Task: estimate the r2SCAN+rVV10 result for LuScW2N6 (Cm).
Answer: cell volume V 904.8 Å³, number of atoms in the cell 80 and volume per atom 11.31 Å³

Task: estimate the DFT (PBE) result for CsRh2As2 (#139).
Answer: cell volume V (Z = 2) 245.2 Å³